Computed values

r2SCAN+rVV10 run on HgPbF4 [P4/mmm, No. 123] finished: total magnetic moment per atom = 0.00 μB/atom
DFT-r2SCAN run on Cu2Ni3Y [P6/mmm, No. 191] finished: total magnetic moment per atom = 0.00 μB/atom
DFT-r2SCAN run on RbCuMn3S4 [Cmme] finished: total magnetic moment per atom = 0.00 μB/atom
r2SCAN+rVV10 run on Rb2In4O7 [P-31m] finished: total magnetic moment per atom = 0.00 μB/atom
DFT-r2SCAN run on Ta4Li4S11 [C2/m, No. 12] finished: total magnetic moment per atom = 0.00 μB/atom
DFT-r2SCAN run on PoO2 [Fm-3m, No. 225] finished: total magnetic moment per atom = 0.00 μB/atom
DFT-r2SCAN run on Al2MgS4 [P-3m1, No. 164] finished: total magnetic moment per atom = 0.00 μB/atom
DFT-r2SCAN run on Al2Lu4O [I4/mmm, No. 139] finished: total magnetic moment per atom = 0.00 μB/atom
r2SCAN+rVV10 run on V2Cs5Cl9 [F222, No. 22] finished: total magnetic moment per atom = 0.00 μB/atom
DFT-r2SCAN run on Ru2Y3Ge3 [Cmcm, No. 63] finished: total magnetic moment per atom = 0.00 μB/atom
DFT-r2SCAN run on ThRe2Si2 [Imma] finished: total magnetic moment per atom = 0.00 μB/atom
DFT-r2SCAN run on ordered K0.5Na0.5NO3 [R-3, No. 148] finished: total magnetic moment per atom = 0.00 μB/atom
DFT-PBEsol run on Cu2ScLi2As2 [R-3m, No. 166] finished: total magnetic moment per atom = 0.00 μB/atom
r2SCAN+D4 run on Sb3AsO6 [R-3m] finished: total magnetic moment per atom = 0.00 μB/atom
DFT-r2SCAN run on NbCuS2 [P63/mmc, No. 194] finished: total magnetic moment per atom = 0.00 μB/atom
DFT-r2SCAN run on Ga3Ni4Nb [Im-3m, No. 229] finished: total magnetic moment per atom = 0.00 μB/atom